formula, symmetry, case, functional, remark, result, expt.
Sn3O4 (tritin tetroxide), #135, at 300 kelvin, r2SCAN meta-GGA, -, median mean free path Λ of thermal energy carriers 88 nm; median speed of heat-carrying phonons 2.3 km s⁻¹; median phonon scattering time for heat-carrying modes 33 ps, -
Fe4Al3Ge, #123, -, r2SCAN meta-GGA, -, heat of formation -0.08 eV/atom, -
La2GaN3, #15, p-type carriers, HSE06 + spin-orbit coupling, -, thermoelectric power at 900 K and a carrier density of 1e+18 cm⁻³ 744 uV/K; thermoelectric power at 900 K and a carrier density of 1e+19 cm⁻³ 545 uV/K; thermoelectric power at 900 K and a carrier density of 1e+20 cm⁻³ 349 uV/K; thermoelectric power at 900 K and a carrier density of 1e+21 cm⁻³ 167 uV/K, -
CaZnF4, I41/a, holes, HSE06 + spin-orbit coupling, "The holes are so heavy that they may hop rather than move in bands, which the calculation assumes", thermoelectric power at 900 K and a carrier density of 1e+18 cm⁻³ 892 uV/K; thermoelectric power at 900 K and a carrier density of 1e+19 cm⁻³ 694 uV/K; thermoelectric power at 900 K and a carrier density of 1e+20 cm⁻³ 495 uV/K; thermoelectric power at 900 K and a carrier density of 1e+21 cm⁻³ 297 uV/K, -
Ag3VTe4, #215, "(110) in-plane biaxial strain of +2%, no out-of-plane cell relaxation", HSE06 hybrid DFT, -, lowest Γ-point phonon frequency excluding acoustic modes (imaginary reported as negative) 35.55 cm⁻¹, -
B2 ScCu, Pm-3m, -, r2SCAN meta-GGA, -, scattering efficiency of the strongest Raman line 0 ×10⁻⁹ per cm per sr; summed Raman efficiency ΣS_i (all peaks) 0 ×10⁻⁹ per cm per sr, -
Zr3SnO4F6, #225, -, r2SCAN meta-GGA, -, ΔE_hull 0.0 meV/atom; cohesion energy 6.23 eV/atom; calculated density 5.82 g/cm3; energy of formation including the spin-orbit interaction -3.583 eV/atom, -
Zr6Fe2Ir, #71, -, r2SCAN meta-GGA, -, DOS at E_F with SOC 0.81 per eV per atom; SOC-corrected cohesive energy 5.68 eV/atom, -
In3GaSn2, #65, 119Sn Mössbauer effect, r2SCAN meta-GGA, -, chemical isomer shift of tin relative to SnO2 or CaSnO3 2.61 mm/s; Sn quadrupole splitting -0.54 mm/s; EFG V_zz (Sn) 5.78 ×10²¹ V/m²; (V_xx − V_yy)/V_zz at the Sn site 0.87, -
Fe4CoPd2Ni, #139, under biaxial strain of +1.2% in the (001) plane, EAM (force field), -, average volume per atom 12.5 Å³/atom, -
Ag3NO3S, R3c, -, HSE06 hybrid DFT, -, heat of formation -0.39 eV/atom, -
PdAs2F8, C2/m, -, r2SCAN+rVV10, -, ΔE_hull 132 meV/atom; cohesion energy 3.56 eV/atom; calculated density 4.08 g/cm3, -
Cs2AlF5 (cesium pentafluoroaluminate), #123, -, PET-MAD-S 1.6 (machine-learned potential), -, B_0 32 GPa, -
hcp palladium, -, -, r2SCAN meta-GGA, -, "density of states within about 0.4 eV of the Fermi energy 1.825 states/eV per atom; polarization-averaged intraband plasma energy 6.765 eV; c-axis Drude plasma frequency 6.553 eV; product of resistivity and electron mean free path, averaged over directions 4.291 10⁻¹⁶ Ω m²; product of resistivity and electron mean free path in the ab plane 3.988 10⁻¹⁶ Ω m²; product of resistivity and electron mean free path along the c direction 5.062 10⁻¹⁶ Ω m²", "Pd (Fm-3m): plasma energy 6.5 eV (crystalline, Drude range up to 0.16 eV, damping 0.16 eV, optical), plasma energy 5.5 eV"
KSb4F13, #82, -, r2SCAN meta-GGA, signs depend on the cell's orientation, d31 coefficient for second-harmonic generation 0.22 pm/V; d14 coefficient for second-harmonic generation 0.14 pm/V, -
Ba2Nb2O7, #36, "H_i, in the growth environment that most promotes this defect", r2SCAN with HSE06 band edges, -, formation energy ΔE_f with the Fermi level at the center of the bandgap -0.14 eV, -